Computed values

Formula  Symmetry  Case  Functional  Remark  Result
Si2H2Cl4  P21/c  -  HSE06+D3(BJ)  doubtful: it includes the strain energy of another functional's geometry  E_form -0.86 eV atom⁻¹
MgWO4  C2/m  -  DFT (r2SCAN)  -  EST (electron) 0.98 eV; self-trapped electron level depth 2.26 eV; energy level below the CBM of an electron self-trapped on W 2.26 eV
KNa2ScI6  R3  neutral sodium monovacancy (site 1 of 2), 30-atom cell  DFT (r2SCAN)  -  average displacement of first-nearest-neighbor atoms away from the defect site 0.022 Å; maximum change in position of a host atom 2.364 Å
HoCoGa  Pnma  -  DFT (r2SCAN)  -  average partial charge on holmium by Bader partitioning 1.44 e; average partial charge on cobalt by Bader partitioning -0.75 e; average partial charge on gallium by Bader partitioning -0.69 e
glassy ZrSiO4  -  chlorine interstitial, mean over sites  hybrid DFT (HSE06)  this method failed its lab check; a learned potential made the glass  (+/0) donor level above the valence band 2.38 eV; (+/0) donor level below the conduction band 3.18 eV; (0/-) acceptor level above the valence band 1.57 eV; (0/-) acceptor level below the conduction band 4.00 eV; (+/-) transition level above the valence band 1.98 eV; (+/-) transition level below the conduction band 3.59 eV
PdHf8As4Te8  R-3m  -  DFT (r2SCAN)  -  total magnetic moment per atom 0.00 μB/atom
RbTbZnTe3  Cmcm  -  r2SCAN+rVV10  -  shortest Zn–Te distance 2.63 Å; shortest Tb–Te distance 3.08 Å; shortest Rb–Te distance 3.65 Å
AgAlGeS4  I-4  -  DFT-PBEsol  -  E_form -0.58 eV atom⁻¹